calcia (CaO) (Pm-3m), hole transport / r2SCAN+SOC / highest power factor over relaxation time (300 K) 19 ×10¹⁰ W/(m K² s) / highest power factor over relaxation time (600 K) 57 ×10¹⁰ W/(m K² s) / highest power factor over relaxation time (900 K) 110 ×10¹⁰ W/(m K² s)
Ca2ZrTiGe2O10 (P-1), electrons as charge carriers / r2SCAN+SOC / highest power factor over relaxation time (300 K) 8.9 ×10¹⁰ W/(m K² s) / highest power factor over relaxation time (600 K) 8.7 ×10¹⁰ W/(m K² s) / highest power factor over relaxation time (900 K) 8.2 ×10¹⁰ W/(m K² s)